First-principles data

crystal  symmetry  functional  remark  current spin polarization P (maximized over direction) [%]  largest altermagnetic splitting between spin-up and spin-down bands [eV]  average altermagnetic spin splitting [eV]
tetragonal CrO  P4_2/mmc, No. 131  r2SCAN+U  not an altermagnet  0.00  0.00  0.000